B20 MnSi in P2$_1$3, no. 198 | r²SCAN | magnetic moment per formula unit: 1.95 μB
Ag$_4$PdCoSn$_2$ in Pm, no. 6 | PBEsol (remark: another spin order may be lower) | net moment per formula unit: 1.12 μB
Li$_2$SnS$_3$ in C2/m, no. 12 | r2SCAN+rVV10 | net magnetic moment: 0.00 μB per formula unit
BiIn$_7$Si$_8$O$_{28}$ in C2, no. 5 | r2SCANh | total magnetic moment: 0.00 μB per formula unit
CaC2-type LuC2 in I4/mmm | r2SCAN+rVV10 | magnetic moment: 0.00 μB per formula unit
UNiAs$_2$ in P4/nmm, no. 129 | r²SCAN | magnetic moment per formula unit: 0.00 μB
Sr2BiTaO6 in P21/c | r2SCAN+rVV10 | magnetic moment: 0.00 μB/formula unit
LuTiFe11C in Imm2 | PBE (remark: another spin order may be lower) | total moment μ$_{tot}$: 21.10 μB per formula unit
CaAgVO$_4$ in Cmcm, no. 63 | PBE+U | magnetic moment: 0.00 μB/formula unit
SrNiO2 in Cmcm | LDA | total spin moment per formula unit: 0.40 μB
B2 TiAu in Pm-3m | RPBE (remark: another spin order may be lower) | total spin moment per formula unit: 1.04 μB
Hf$_5$Al$_3$ in P6$_3$/mcm, no. 193 | r²SCAN (remark: the magnetic order is undecided) | net magnetic moment: 0.52 μB/formula unit
SrFeCO2 in P4/mmm | PBE (remark: another spin order may be lower) | magnetic moment: 1.68 μB per formula unit
HoCoSi in Pnma | PBEsol (remark: 4f moments left out) | total moment μ$_{tot}$: 0.00 μB per formula unit
Ni$_5$ZrO$_4$(BO$_3$)$_2$ in Pnma, no. 62 | r2SCAN+U | magnetic moment: 0.00 μB per formula unit
Ti9Ge7 in I-42m | r²SCAN | total moment μ$_{tot}$: 0.00 μB per formula unit
CsPd$_2$Rh$_2$O$_8$ in P2$_1$/m, no. 11 | r²SCAN (remark: the magnetic order is undecided) | net moment m per formula unit: 1.00 Bohr magnetons
Bi$_3$Rh$_3$O$_{11}$ in P$\bar{3}$m1, no. 164 | r²SCAN | total spin moment: 0.00 μB/formula unit
Pd$_6$CdAl in P4/mmm, no. 123 | r²SCAN | total magnetic moment: 0.00 μB per formula unit
TiNbS$_4$ in C2/m, no. 12 | optB86b-vdW | net magnetic moment: 0.00 μB per formula unit
LiGeTe$_2$ in P$\bar{1}$, no. 2 | r²SCAN | total moment μ$_{tot}$: 0.00 μB per formula unit
Nb$_3$Co$_3$CuInSn$_2$ in Imm2, no. 44 | r²SCAN | net magnetic moment: 0.00 μB per formula unit
NaCu$_4$Se$_3$ in P4/mmm, no. 123 | r²SCAN | magnetic moment: 0.00 μB/formula unit
VMoSSe3 in P3m1 | r2SCAN-L (remark: another spin order may be lower) | magnetic moment: 0.97 μB per formula unit
Th3Sb2F6 in P-62m | r2SCAN+rVV10 | net moment: 0.00 μB/formula unit
MoGe$_2$ in Pnma, no. 62 | r²SCAN | net moment per formula unit: 0.00 μB
MoNiCuAl in F$\bar{4}$3m, no. 216 | MS2 (remark: another spin order may be lower) | total spin moment: 1.13 μB per formula unit
Cu2MnCr3Se8 in R-3m | r²SCAN | total spin moment: 11.24 μB per formula unit
Ta$_3$Ag$_2$N in P4$_1$32, no. 213 | r²SCAN | magnetic moment per formula unit: 0.00 μB
Ti7Ta8SnC16 in P-1 | r²SCAN | net magnetic moment: 0.00 μB per formula unit
Y$_5$Ni$_2$Sn in I4/mcm, no. 140 | r²SCAN | net magnetic moment: 0.31 μB/formula unit
Mg3Pt3Ge2Sb in I-4m2 | r²SCAN | magnetic moment: 0.00 μB/formula unit